{"compound": "KSiHS", "space_group": "P21/m", "method": "PBEsol, harmonic, at constant volume", "PBEsol harmonic phonon heat capacity C_V at 298 K [J/(mol K)]": 74.8}
{"compound": "AlAuHf", "space_group": "#216", "system": "element: Au", "method": "PBEsol, harmonic, at constant volume", "PBEsol harmonic phonon heat capacity C_V at 298 K [J/(mol K)]": 69.9}
{"compound": "As3CsK2Zn3", "space_group": "#189", "system": "element: K", "method": "PBEsol, harmonic, at constant volume", "PBEsol harmonic phonon heat capacity C_V at 298 K [J/(mol K)]": 216.0}
{"compound": "Ga3GdNiZn", "space_group": "#63", "method": "PBEsol, harmonic, at constant volume", "PBEsol harmonic phonon heat capacity C_V at 298 K [J/(mol K)]": 142.8}
{"compound": "GdNiO3", "space_group": "R-3c", "method": "PBEsol, harmonic, at constant volume", "PBEsol harmonic phonon heat capacity C_V at 298 K [J/(mol K)]": 101.0}
{"compound": "CaAlSi", "space_group": "I41md", "system": "element: Al", "method": "PBEsol, harmonic, at constant volume", "PBEsol harmonic phonon heat capacity C_V at 298 K [J/(mol K)]": 67.2}
{"compound": "AgCdSe2Tl", "space_group": "#119", "method": "PBEsol, harmonic, at constant volume", "PBEsol harmonic phonon heat capacity C_V at 298 K [J/(mol K)]": 122.5}
{"compound": "LiMgPdAl", "space_group": "F-43m", "method": "PBEsol, harmonic, at constant volume", "PBEsol harmonic phonon heat capacity C_V at 298 K [J/(mol K)]": 88.4}